Computed values

formula	space group	theory	result	observed
hexagonal Sc6MnAs2	#189	DFT (r2SCAN)	shear modulus G 49.5 GPa; E 122 GPa; Poisson coefficient 0.23; calculated density 4.27 g/cm³; bulk modulus of elasticity 73.9 GPa; universal anisotropy index A^U 0.36	-
hexagonal MgRh6SiSb3	#187	DFT (r2SCAN)	shear modulus G 35.1 GPa; E 98.7 GPa; Poisson coefficient 0.40; calculated density 9.35 g/cm³; bulk modulus of elasticity 172 GPa; universal anisotropy index A^U 2.3	-
tetragonal MgPd5In4	#123	DFT (r2SCAN)	shear modulus G 34.7 GPa; E 95.3 GPa; Poisson coefficient 0.37; calculated density 9.85 g/cm³; bulk modulus of elasticity 127 GPa; universal anisotropy index A^U 2.9	-
monoclinic Eu2Pt2In	#15	DFT (r2SCAN)	shear modulus G 29.4 GPa; E 78.2 GPa; Poisson coefficient 0.33; calculated density 11.3 g/cm³; bulk modulus of elasticity 76.2 GPa; universal anisotropy index A^U 0.13	-
hexagonal La3AuAl3Sn2	#189	DFT (r2SCAN)	shear modulus G 24.5 GPa; E 65.3 GPa; Poisson coefficient 0.33; calculated density 6.74 g/cm³; bulk modulus of elasticity 64.8 GPa; universal anisotropy index A^U 5.6	-
orthorhombic Ca2Pd2Ge3	#63	DFT (r2SCAN)	shear modulus G 48.3 GPa; E 122 GPa; Poisson coefficient 0.27; calculated density 6.18 g/cm³; bulk modulus of elasticity 86.0 GPa; universal anisotropy index A^U 0.23	-
monoclinic YCuTeS	#14	r²SCAN+rVV10	shear modulus G 33 GPa; E 86 GPa	-
Rb2BrCl5	Pmc21	r²SCAN+rVV10	shear modulus G 6 GPa; E 16 GPa	-
orthorhombic TiRh2	#62	DFT (r2SCAN)	shear modulus G 82 GPa; E 219 GPa	-
orthorhombic ScSbS3	#62	r²SCAN+D4	shear modulus G 23 GPa; E 58 GPa	-
orthorhombic La4ZnSn8	#25	DFT (r2SCAN)	shear modulus G 32.9 GPa; E 82.6 GPa; Poisson coefficient 0.25; calculated density 6.96 g/cm³; bulk modulus of elasticity 55.0 GPa; universal anisotropy index A^U 0.60	-
tetragonal HfMoCu	#129	DFT (r2SCAN)	shear modulus G 81.4 GPa; E 212 GPa; Poisson coefficient 0.30; calculated density 11.6 g/cm³; bulk modulus of elasticity 176 GPa; universal anisotropy index A^U 0.03	-
Hf2MoIr	Fm-3m	DFT (r2SCAN)	shear modulus G 88 GPa; E 231 GPa	-
Ca5Al3	I4/mcm	DFT (r2SCAN)	shear modulus G 18.1 GPa; E 45.3 GPa; Poisson coefficient 0.25; calculated density 1.87 g/cm³; bulk modulus of elasticity 30.3 GPa; universal anisotropy index A^U 1.1	-
tetragonal LaMgZnIn2	#119	DFT (r2SCAN)	shear modulus G 34.5 GPa; E 86.2 GPa; Poisson coefficient 0.25; calculated density 6.15 g/cm³; bulk modulus of elasticity 57.5 GPa; universal anisotropy index A^U 0.12	-
α-SrGe(PO4)2	-	DFT (r2SCAN)	shear modulus G 57.2 GPa; E 140 GPa; Poisson coefficient 0.23; calculated density 3.95 g/cm³; bulk modulus of elasticity 74.4 GPa; universal anisotropy index A^U 0.93	-
rhombohedral NiGaV3Se8	#160	DFT (r2SCAN)	shear modulus G 33.7 GPa; E 85.1 GPa; Poisson coefficient 0.26; calculated density 5.61 g/cm³; bulk modulus of elasticity 59.2 GPa; universal anisotropy index A^U 0.35	-
orthorhombic Sn2TeS	#26	r²SCAN+rVV10	shear modulus G 18.8 GPa; E 46.5 GPa; Poisson coefficient 0.24; calculated density 5.71 g/cm³; bulk modulus of elasticity 27.8 GPa; universal anisotropy index A^U 1.4	-
tetragonal FeCoRh2	#123	DFT (r2SCAN)	shear modulus G 93.0 GPa; E 244 GPa; Poisson coefficient 0.31; calculated density 10.1 g/cm³; bulk modulus of elasticity 215 GPa; universal anisotropy index A^U 1.2	-
tetragonal LaAu2Ga2	#139	DFT (r2SCAN)	shear modulus G 29.0 GPa; E 79.4 GPa; Poisson coefficient 0.37; calculated density 10.6 g/cm³; bulk modulus of elasticity 100 GPa; universal anisotropy index A^U 1.4	-
rhombohedral Sc4Pt3Cu	#166	DFT (r2SCAN)	shear modulus G 46.2 GPa; E 124 GPa; Poisson coefficient 0.35; calculated density 9.82 g/cm³; bulk modulus of elasticity 135 GPa; universal anisotropy index A^U 0.17	-
cubic FeGa4	#229	DFT (r2SCAN)	shear modulus G 55.3 GPa; E 138 GPa; Poisson coefficient 0.24; calculated density 6.53 g/cm³; bulk modulus of elasticity 89.4 GPa; universal anisotropy index A^U 0.00	-
tetragonal thorium germanate (ThGeO4)	#88	r²SCAN+rVV10	shear modulus G 72 GPa; E 193 GPa	-
orthorhombic Sc2Se2S	#70	r²SCAN+rVV10	shear modulus G 39 GPa; E 95 GPa	-
Y4Ni3RuSi4	P-4m2	DFT (r2SCAN)	shear modulus G 57.3 GPa; E 145 GPa; Poisson coefficient 0.26; calculated density 5.75 g/cm³; bulk modulus of elasticity 99.2 GPa; universal anisotropy index A^U 1.0	-
cubic HfZrFe4	#216	DFT (r2SCAN)	shear modulus G 91 GPa; E 225 GPa	-
cubic silicon dioxide (SiO2)	#206	DFT (r2SCAN)	shear modulus G 50 GPa; E 113 GPa	SiO2 (amorphous): shear modulus = 30 GPa (quartz fiber); SiO2 (amorphous, fused quartz): Young's modulus = 73 GPa
tetragonal BaRhAgGe	#129	DFT (r2SCAN)	shear modulus G 20.0 GPa; E 53.3 GPa; Poisson coefficient 0.33; calculated density 7.04 g/cm³; bulk modulus of elasticity 52.9 GPa; universal anisotropy index A^U 2.0	-
kesterite CZTSe	#82	r²SCAN+rVV10	shear modulus G 26 GPa; E 70 GPa	-
monoclinic potassium scandium diphosphate (KScP2O7)	#14	DFT (r2SCAN)	shear modulus G 32.4 GPa; E 78.2 GPa; Poisson coefficient 0.21; calculated density 2.74 g/cm³; bulk modulus of elasticity 42.1 GPa; universal anisotropy index A^U 1.2	-
Pt5Ga	C2/m	DFT (r2SCAN)	shear modulus G 49.1 GPa; E 138 GPa; Poisson coefficient 0.41; calculated density 19.2 g/cm³; bulk modulus of elasticity 247 GPa; universal anisotropy index A^U 1.2	-
tetragonal hafnium monoboride (HfB)	#141	DFT (r2SCAN)	shear modulus G 166 GPa; E 392 GPa	-